Al2ZnCu4Sc (No. 123) was studied in r²SCAN, where its unit-cell volume (Z = 1) equals 110.6 Å³.

Within r²SCAN, InAg2Sc3 (No. 123) is found to have a unit-cell volume (Z = 1) of 124.9 Å³.

Within WC, CuPtMg2 (No. 225) is found to have a unit-cell volume of 245.1 Å³, a number of formula units Z of 4 and a volume per atom of 15.32 Å³.

Zn3Cd2STe4 (No. 160) was studied in LDA, where its unit-cell volume (hexagonal axes) equals 847.6 Å³ and its number of formula units Z equals 3.

CrTbO4 (No. 36) was studied in r2SCAN+U, where its unit-cell volume equals 271.9 Å³ and its number of atoms in the cell equals 24.

hexagonal close-packed Tl was studied in RPBE, where its unit-cell volume equals 67.36 Å³, its number of atoms in the cell equals 2 and its volume per atom equals 33.68 Å³.

Ag4ScZr3 (No. 107) was studied in HSE12, where its unit-cell volume equals 322.0 Å³ and its number of atoms in the cell equals 16.

Within r²SCAN, Re2HfB (No. 63) is found to have a unit-cell volume (16 atoms) of 220.0 Å³ and a volume per atom of 13.75 Å³.

ZrNiF6 (No. 225) was studied in PET-OMat-S (machine-learned potential), where its unit-cell volume equals 527.3 Å³ and its number of formula units Z equals 4.

AuRb2H5 (No. 107) was studied in PET-MAD-S 1.6+D3(BJ) (machine-learned potential), where its unit-cell volume (16 atoms) equals 294.5 Å³.

MoTi2In (No. 123) was studied in WC, where its unit-cell volume (Z = 1) equals 67.90 Å³ and its volume per atom equals 16.97 Å³.

PdAu2Sn4 (R-3m) was studied in r²SCAN, where its unit-cell volume (hexagonal axes) equals 483.0 Å³ and its number of formula units Z equals 3.

Within rSCAN, Ca3BaSb2O (No. 107) is found to have a unit-cell volume of 400.3 Å³ and a number of atoms in the cell of 14.

GaPdTb (No. 62) was studied in r²SCAN, where its unit-cell volume (Z = 4) equals 235.1 Å³ and its volume per atom equals 19.59 Å³.

Within PBE, Sn4NiLi (No. 140) is found to have a unit-cell volume of 511.2 Å³ and a number of formula units Z of 4.

MgHgTe2 (Amm2) was studied in SOGGA, where its unit-cell volume equals 523.2 Å³, its number of atoms in the cell equals 16 and its volume per atom equals 32.70 Å³.

Within PET-OMat-S+D3(BJ) (machine-learned potential), beta-HGaO2 (Pmn21) is found to have a unit-cell volume of 64.65 Å³ and a number of formula units Z of 2.

SnCdCu2O4 (No. 99) was studied in rev-vdW-DF2, where its unit-cell volume equals 112.5 Å³, its number of formula units Z equals 1 and its volume per atom equals 14.07 Å³.

Within PBEsol, Zn2SrCs2Se4 (No. 12) is found to have a unit-cell volume (Z = 2) of 542.1 Å³.

Within PBE, Zr3HfC4 (No. 221) is found to have a unit-cell volume of 103.2 Å³ and a number of formula units Z of 1.

Within PET-MAD-S 1.6 (machine-learned potential), Rh5W3 (No. 38) is found to have a unit-cell volume (Z = 2) of 230.1 Å³.

Within r2SCAN+rVV10, AlNi2NaO6 (No. 63) is found to have a unit-cell volume (40 atoms) of 437.2 Å³.

rock-salt YSb (Fm-3m) was studied in rev-vdW-DF2, where its unit-cell volume (Z = 4) equals 238.2 Å³.

Ti2S (No. 194) was studied in r2SCAN+SOC, where its unit-cell volume (Z = 2) equals 96.34 Å³ and its volume per atom equals 16.06 Å³.